With r2SCAN+rVV10, we obtain for monoclinic Ba6PdS5 in C2/m (T/K = 300) a phonon thermal conductivity along the a axis of 4.1 W/m-K, a κ_L,b of 3.8 W/m-K and a lattice thermal conductivity κ_l in the c direction of 4.2 W/m-K.
With DFT (r2SCAN), we obtain for tetragonal strontium hafnium oxide a V_zz at the Sr nucleus of -6.70 ×10²¹ V/m², a η of the EFG at Sr of 0.00, a magnitude of the Sr quadrupole coupling constant of 49.4 MHz, a highest zero-field quadrupole resonance frequency of the Sr nuclei of 8.23 MHz, a V_zz at the Hf nucleus of -0.012 ×10²¹ V/m² and a η of the EFG at Hf of 0.00.
Calculations on orthorhombic Sm2ThS5 in Pnma with DFT (r2SCAN) yield a hole mass along the a-axis of 0.81 mₑ, a hole effective mass along the c axis of 0.86 mₑ and a hole effective mass along [010] of 1.9 mₑ.
Calculations on tetragonal Ti2GaAl2 in P4/m with DFT (r2SCAN) yield a plasma frequency ω_p of 3.20 eV, a root mean square (RMS) electron velocity on the Fermi surface of 3.32 ×10⁵ m/s, a ρ_0 × λ of 16.9 ×10⁻¹⁶ Ω m², a min. plasma freq. of 2.85 eV, a maximum Drude plasma frequency of 3.37 eV and a resistivity–mean free path product along the best axis of 16.2 ×10⁻¹⁶ Ω m².
Calculations on monoclinic Y6NiS5 in C2/m with DFT (r2SCAN) (remark: metallic, and in good metals electrons carry most of the heat) yield a K/G of 1.54, a compressional wave velocity of 5.64 km s⁻¹, a shear-wave speed c_s of 3.32 km s⁻¹, a mean sound speed of 3.68 km s⁻¹, a Debye temperature of 394 K and a minimum lattice thermal conductivity of 0.88 W/m-K.
Calculations on SrZnPF in P4/nmm with HSE06 + spin-orbit coupling yield an intrinsic S at T = 900 K (DOS scattering model) of -877 uV/K.
With DFT (r2SCAN), we obtain for monoclinic MgZn2O3 in P21 a total magnetic moment per atom of 0.00 Bohr magnetons per atom.
Calculations on Fe-site Au (Au_Fe) in rhombohedral Fe3CoSi4 in R3 (on 1 of 12 sublattice sites) with DFT (PBEsol) yield a density of states within about 0.4 eV of the Fermi energy of 0.673 states/eV per atom, a spin polarisation near the Fermi level of -14.56 %, a net spin magnetisation per cell of 7.501 μB and a largest local spin magnetic moment μ_spin of 0.717 μB.
Calculations on tetragonal YRh2Si2 in I4/mmm with DFT (r2SCAN) yield a ħω_max of 61 meV.
With DFT (r2SCAN), we obtain for RaGdB12 in P4/mmm a plasma frequency ω_p of 3.26 eV, a root mean square (RMS) electron velocity on the Fermi surface of 7.14 ×10⁵ m/s, a ρ_0 × λ of 34.2 ×10⁻¹⁶ Ω m², a min. plasma freq. of 2.40 eV, a maximum Drude plasma frequency of 3.62 eV and a resistivity–mean free path product along the best axis of 27.8 ×10⁻¹⁶ Ω m².
With hybrid DFT (HSE06), we obtain for the (001) surface of Gd5Y11O24 in P1 (ending in GdO3 over Gd2YO3, from the bulk band edges) a surface ionization potential of 5.55 eV.
With TPSS, we obtain for orthorhombic Lu2O3 (lutetium sesquioxide) in Cmcm (remark: doubtful: it includes the strain energy of another functional's geometry) a ΔH_f of -3.56 eV/atom. When Lu2O3 (Ia-3) is measured, the formation enthalpy is -449 kcal/mol.
With DFT (r2SCAN), we obtain for Ca4Ni4Si3 in Cmcm a D(E_F) of 0.39 per eV per atom.
With DFT (r2SCAN), we obtain for Sc5Pd2Au in I4/mcm a ΔH_f of -0.69 eV/atom.
Calculations on orthorhombic La3BSe6 in Cmc21 with hybrid DFT (HSE06) yield a calculated bandgap energy of 2.26 eV.
With DFT (r2SCAN), we obtain for tetragonal BiGaCrO6 in P42nm a V/N of 10.9 Å³ per atom.